First-principles data

Within DFT (r2SCAN), ZrMoCr (Imma, no. 74) is found to have a zz component of the Zr electric-field-gradient tensor in its principal axis system of -1.38 ×10²¹ V/m², an EFG asymmetry (Zr) of 0.48, an absolute value of eQV_zz/h at the zirconium nucleus of 5.86 MHz, a highest zero-field quadrupole resonance frequency of the Zr nuclei of 1.69 MHz, a zz component of the Mo electric-field-gradient tensor in its principal axis system of 6.14 ×10²¹ V/m² and an EFG asymmetry (Mo) of 0.60.
Ca₃Mg₉Ag₂ (Immm, no. 71) was studied in DFT (r2SCAN), where its zz component of the Ag electric-field-gradient tensor in its principal axis system equals -5.44 ×10²¹ V/m² and its EFG asymmetry (Ag) equals 0.53.
C₁₁H₈Br₃O₇Re (P1̄, no. 2) was studied in r²SCAN+rVV10, where its zz component of the Re electric-field-gradient tensor in its principal axis system equals -13.2 ×10²¹ V/m², its EFG asymmetry (Re) equals 0.28, its absolute value of eQV_zz/h at the rhenium nucleus equals 619 MHz and its highest zero-field quadrupole resonance frequency of the Re nuclei equals 183 MHz.
NiIr3 (I4/mmm) was studied in DFT (r2SCAN), where its zz component of the Ni electric-field-gradient tensor in its principal axis system equals -1.81 ×10²¹ V/m², its EFG asymmetry (Ni) equals 0.00, its absolute value of eQV_zz/h at the nickel nucleus equals 7.09 MHz and its highest zero-field quadrupole resonance frequency of the Ni nuclei equals 3.54 MHz.
C8HF7N2 (P32) was studied in r²SCAN+rVV10, where its zz component of the H electric-field-gradient tensor in its principal axis system equals 2.58 ×10²¹ V/m², its EFG asymmetry (H) equals 0.22, its absolute value of eQV_zz/h at the hydrogen nucleus equals 0.179 MHz and its highest zero-field quadrupole resonance frequency of the H nuclei equals 0.144 MHz.
Within DFT (r2SCAN), FeNi₅Pt₂ (Pbam, no. 55) is found to have a zz component of the Fe electric-field-gradient tensor in its principal axis system of 2.28 ×10²¹ V/m² and an EFG asymmetry (Fe) of 0.48.
C₁₃H₂₀Cl₂N₂Ru (Cc, no. 9) was studied in r²SCAN+rVV10, where its zz component of the Ru electric-field-gradient tensor in its principal axis system equals 5.93 ×10²¹ V/m², its EFG asymmetry (Ru) equals 0.77, its absolute value of eQV_zz/h at the ruthenium nucleus equals 66.0 MHz and its highest zero-field quadrupole resonance frequency of the Ru nuclei equals 18.1 MHz.
Within r²SCAN+rVV10, Tl₅S₂Br (I4/mcm, no. 140) is found to have a zz component of the S electric-field-gradient tensor in its principal axis system of 1.80 ×10²¹ V/m², an EFG asymmetry (S) of 0.16, an absolute value of eQV_zz/h at the sulfur nucleus of 3.03 MHz, a highest zero-field quadrupole resonance frequency of the S nuclei of 1.52 MHz, a zz component of the Br electric-field-gradient tensor in its principal axis system of 4.65 ×10²¹ V/m² and an EFG asymmetry (Br) of 0.00.
SrLaPt₈B₂ (P6/mmm, no. 191) was studied in DFT (r2SCAN), where its zz component of the Sr electric-field-gradient tensor in its principal axis system equals 9.93 ×10²¹ V/m², its EFG asymmetry (Sr) equals 0.00, its absolute value of eQV_zz/h at the strontium nucleus equals 73.2 MHz, its highest zero-field quadrupole resonance frequency of the Sr nuclei equals 12.2 MHz, its zz component of the La electric-field-gradient tensor in its principal axis system equals 16.5 ×10²¹ V/m² and its EFG asymmetry (La) equals 0.00.
AcBiSnO6 (P-31c) was studied in DFT (r2SCAN), where its zz component of the Bi electric-field-gradient tensor in its principal axis system equals 9.62 ×10²¹ V/m², its EFG asymmetry (Bi) equals 0.00, its absolute value of eQV_zz/h at the bismuth nucleus equals 98.2 MHz, its highest zero-field quadrupole resonance frequency of the Bi nuclei equals 16.4 MHz, its zz component of the Ac electric-field-gradient tensor in its principal axis system equals -15.8 ×10²¹ V/m² and its EFG asymmetry (Ac) equals 0.00.
Rb3Ca2PaSe6 (C2/m) was studied in r²SCAN+rVV10, where its zz component of the Ca electric-field-gradient tensor in its principal axis system equals 0.69 ×10²¹ V/m², its EFG asymmetry (Ca) equals 0.20, its absolute value of eQV_zz/h at the calcium nucleus equals 0.678 MHz, its highest zero-field quadrupole resonance frequency of the Ca nuclei equals 0.145 MHz, its zz component of the Pa electric-field-gradient tensor in its principal axis system equals 6.29 ×10²¹ V/m² and its EFG asymmetry (Pa) equals 0.10.
Ca₂Mn(BO₃)₂ (C2/m, no. 12) was studied in r²SCAN+U, where its zz component of the Ca electric-field-gradient tensor in its principal axis system equals -0.79 ×10²¹ V/m², its EFG asymmetry (Ca) equals 0.70, its absolute value of eQV_zz/h at the calcium nucleus equals 0.780 MHz, its highest zero-field quadrupole resonance frequency of the Ca nuclei equals 0.158 MHz, its zz component of the Mn electric-field-gradient tensor in its principal axis system equals -3.18 ×10²¹ V/m² and its EFG asymmetry (Mn) equals 0.46.
Sr₂Rh₅Sn₄ (Fmmm, no. 69) was studied in DFT (r2SCAN), where its zz component of the Sr electric-field-gradient tensor in its principal axis system equals 4.00 ×10²¹ V/m², its EFG asymmetry (Sr) equals 0.78, its absolute value of eQV_zz/h at the strontium nucleus equals 29.5 MHz, its highest zero-field quadrupole resonance frequency of the Sr nuclei equals 4.66 MHz, its zz component of the Sn electric-field-gradient tensor in its principal axis system equals -17.9 ×10²¹ V/m² and its EFG asymmetry (Sn) equals 0.62.
Within DFT (r2SCAN), TiRuIrPt (Pmmm, no. 47) is found to have a zz component of the Ti electric-field-gradient tensor in its principal axis system of -0.57 ×10²¹ V/m², an EFG asymmetry (Ti) of 0.06, an absolute value of eQV_zz/h at the titanium nucleus of 3.42 MHz and a highest zero-field quadrupole resonance frequency of the Ti nuclei of 0.732 MHz.
TaSe₂ (P6₃mc, no. 186) was studied in r²SCAN+rVV10, where its zz component of the Ta electric-field-gradient tensor in its principal axis system equals -17.6 ×10²¹ V/m², its EFG asymmetry (Ta) equals 0.01, its absolute value of eQV_zz/h at the tantalum nucleus equals 1353 MHz and its highest zero-field quadrupole resonance frequency of the Ta nuclei equals 290 MHz.
Cs₂EuNb₆Br₁₈ (R3̄, no. 148) was studied in r²SCAN+rVV10, where its zz component of the Cs electric-field-gradient tensor in its principal axis system equals 2.76 ×10²¹ V/m², its EFG asymmetry (Cs) equals 0.00, its absolute value of eQV_zz/h at the cesium nucleus equals 0.229 MHz, its highest zero-field quadrupole resonance frequency of the Cs nuclei equals 0.049 MHz, its zz component of the Eu electric-field-gradient tensor in its principal axis system equals -0.86 ×10²¹ V/m² and its EFG asymmetry (Eu) equals 0.00.
Within DFT (r2SCAN), ScZrFeRh (P4mm, no. 99) is found to have a zz component of the Sc electric-field-gradient tensor in its principal axis system of -0.81 ×10²¹ V/m², an EFG asymmetry (Sc) of 0.14, an absolute value of eQV_zz/h at the scandium nucleus of 4.29 MHz, a highest zero-field quadrupole resonance frequency of the Sc nuclei of 0.918 MHz, a zz component of the Zr electric-field-gradient tensor in its principal axis system of 0.40 ×10²¹ V/m² and an EFG asymmetry (Zr) of 0.67.
Na₃NiOs₂O₉ (P3̄m1, no. 164) was studied in r²SCAN+U, where its zz component of the Ni electric-field-gradient tensor in its principal axis system equals -0.24 ×10²¹ V/m², its absolute value of eQV_zz/h at the nickel nucleus equals 0.927 MHz and its highest zero-field quadrupole resonance frequency of the Ni nuclei equals 0.464 MHz.
NaBa₄Sb₃O (I4/mcm, no. 140) was studied in r²SCAN+rVV10, where its zz component of the Na electric-field-gradient tensor in its principal axis system equals 1.00 ×10²¹ V/m², its EFG asymmetry (Na) equals 0.00, its absolute value of eQV_zz/h at the sodium nucleus equals 2.52 MHz, its highest zero-field quadrupole resonance frequency of the Na nuclei equals 1.26 MHz, its zz component of the Ba electric-field-gradient tensor in its principal axis system equals 8.69 ×10²¹ V/m² and its EFG asymmetry (Ba) equals 0.98.
LiPd₂AgH₂ (Cmmm, no. 65) was studied in DFT (r2SCAN), where its zz component of the Li electric-field-gradient tensor in its principal axis system equals 0.11 ×10²¹ V/m², its EFG asymmetry (Li) equals 0.98, its absolute value of eQV_zz/h at the lithium nucleus equals 0.106 MHz, its highest zero-field quadrupole resonance frequency of the Li nuclei equals 0.061 MHz, its zz component of the Pd electric-field-gradient tensor in its principal axis system equals 8.73 ×10²¹ V/m² and its EFG asymmetry (Pd) equals 0.09.
Li₄Gd₃Pb₄ (Immm, no. 71) was studied in DFT (r2SCAN), where its zz component of the Li electric-field-gradient tensor in its principal axis system equals 0.04 ×10²¹ V/m², its EFG asymmetry (Li) equals 0.13, its absolute value of eQV_zz/h at the lithium nucleus equals 0.043 MHz and its highest zero-field quadrupole resonance frequency of the Li nuclei equals 0.021 MHz.
NiCu3 (Cmmm) was studied in DFT (r2SCAN), where its zz component of the Ni electric-field-gradient tensor in its principal axis system equals -3.94 ×10²¹ V/m², its EFG asymmetry (Ni) equals 0.27, its absolute value of eQV_zz/h at the nickel nucleus equals 15.4 MHz and its highest zero-field quadrupole resonance frequency of the Ni nuclei equals 7.82 MHz.
Within DFT (r2SCAN), BaEuAg₂ (Pmn2₁, no. 31) is found to have a zz component of the Ba electric-field-gradient tensor in its principal axis system of -6.18 ×10²¹ V/m², an EFG asymmetry (Ba) of 0.79, an absolute value of eQV_zz/h at the barium nucleus of 35.3 MHz, a highest zero-field quadrupole resonance frequency of the Ba nuclei of 19.4 MHz, a zz component of the Eu electric-field-gradient tensor in its principal axis system of 6.93 ×10²¹ V/m² and an EFG asymmetry (Eu) of 0.50.
Ca₃La₂Ag₉ (C222, no. 21) was studied in DFT (r2SCAN), where its zz component of the La electric-field-gradient tensor in its principal axis system equals -0.59 ×10²¹ V/m², its EFG asymmetry (La) equals 0.46, its absolute value of eQV_zz/h at the lanthanum nucleus equals 2.96 MHz and its highest zero-field quadrupole resonance frequency of the La nuclei equals 0.621 MHz.
Within DFT (r2SCAN), K3YAc2O6 (C2/m) is found to have a zz component of the Y electric-field-gradient tensor in its principal axis system of 5.67 ×10²¹ V/m², an EFG asymmetry (Y) of 0.06, a zz component of the Ac electric-field-gradient tensor in its principal axis system of 47.0 ×10²¹ V/m² and an EFG asymmetry (Ac) of 0.04.
Within DFT (r2SCAN), Ba₆Ag₂AuO (P2₁/c, no. 14) is found to have a zz component of the Ag electric-field-gradient tensor in its principal axis system of 4.37 ×10²¹ V/m², an EFG asymmetry (Ag) of 0.07, a zz component of the O electric-field-gradient tensor in its principal axis system of -1.15 ×10²¹ V/m², an EFG asymmetry (O) of 0.86, an absolute value of eQV_zz/h at the oxygen nucleus of 0.711 MHz and a highest zero-field quadrupole resonance frequency of the O nuclei of 0.192 MHz.
TlTaS3 (Pnma) was studied in DFT (r2SCAN), where its zz component of the Tl electric-field-gradient tensor in its principal axis system equals -5.64 ×10²¹ V/m², its EFG asymmetry (Tl) equals 0.93, its zz component of the Ta electric-field-gradient tensor in its principal axis system equals -4.46 ×10²¹ V/m², its EFG asymmetry (Ta) equals 0.11, its absolute value of eQV_zz/h at the tantalum nucleus equals 342 MHz and its highest zero-field quadrupole resonance frequency of the Ta nuclei equals 73.2 MHz.
Within DFT (r2SCAN), Ti₃CrIr₁₂ (P4/mmm, no. 123) is found to have a zz component of the Cr electric-field-gradient tensor in its principal axis system of -0.96 ×10²¹ V/m², an EFG asymmetry (Cr) of 0.00, an absolute value of eQV_zz/h at the chromium nucleus of 3.48 MHz and a highest zero-field quadrupole resonance frequency of the Cr nuclei of 1.74 MHz.
PbCo₂SbO₆ (R3, no. 146) was studied in r²SCAN+U, where its zz component of the Pb electric-field-gradient tensor in its principal axis system equals -21.8 ×10²¹ V/m², its EFG asymmetry (Pb) equals 0.00, its zz component of the Sb electric-field-gradient tensor in its principal axis system equals 7.83 ×10²¹ V/m², its EFG asymmetry (Sb) equals 0.00, its absolute value of eQV_zz/h at the antimony nucleus equals 103 MHz and its highest zero-field quadrupole resonance frequency of the Sb nuclei equals 30.8 MHz.
Cd(XeF₂)(BF₄)₂ (P2₁/c, no. 14) was studied in r²SCAN+rVV10, where its zz component of the Cd electric-field-gradient tensor in its principal axis system equals 3.76 ×10²¹ V/m², its EFG asymmetry (Cd) equals 0.54, its zz component of the Xe electric-field-gradient tensor in its principal axis system equals 249 ×10²¹ V/m², its EFG asymmetry (Xe) equals 0.04, its absolute value of eQV_zz/h at the xenon nucleus equals 686 MHz and its highest zero-field quadrupole resonance frequency of the Xe nuclei equals 343 MHz.
Sr2VWO6 (C2/m) was studied in r²SCAN+U, where its zz component of the Sr electric-field-gradient tensor in its principal axis system equals -1.90 ×10²¹ V/m², its EFG asymmetry (Sr) equals 0.68, its absolute value of eQV_zz/h at the strontium nucleus equals 14.0 MHz, its highest zero-field quadrupole resonance frequency of the Sr nuclei equals 2.24 MHz, its zz component of the V electric-field-gradient tensor in its principal axis system equals -5.95 ×10²¹ V/m² and its EFG asymmetry (V) equals 0.30.
Within DFT (r2SCAN), Co₅B₂P (I4/mcm, no. 140) is found to have a zz component of the B electric-field-gradient tensor in its principal axis system of 0.23 ×10²¹ V/m², an EFG asymmetry (B) of 0.28, an absolute value of eQV_zz/h at the boron nucleus of 0.226 MHz, a highest zero-field quadrupole resonance frequency of the B nuclei of 0.114 MHz, a zz component of the P electric-field-gradient tensor in its principal axis system of 2.99 ×10²¹ V/m² and an EFG asymmetry (P) of 0.00.